DFT results

thiospinel CuRh2S4; BEEF-vdW; magnetic moment: 0.00 μB per formula unit